DFT results

double perovskite BaMn$_2$NdO$_6$ was studied in MACE-MPA-0 (machine-learned potential), where its unit cell volume equals 122.8 Å³ and its number of formula units Z equals 1. Within CHGNet 0.3.0 (machine-learned potential), AuCu3-type Sn$_3$Y is found to have a unit cell volume of 104.7 Å³ and a number of formula units Z of 1. Within DFT-PBE, ditantalum pentoxide (space group Cmmm, #65) is found to have a unit cell volume (Z = 2) of 197.8 Å³. Within DFT-PBEsol, CdCu$_2$Mg$_3$ (space group P4/mmm, #123) is found to have a unit cell volume of 100.8 Å³ and a number of formula units Z of 1.